Q: What does PET-OMat-S (machine-learned potential) give for rock-salt zinc oxide (-1% uniaxial strain along [111])?
A: The E(ε) − E(0) is 0.670 meV/atom and the tension-positive uniaxial stress is -2.052 GPa.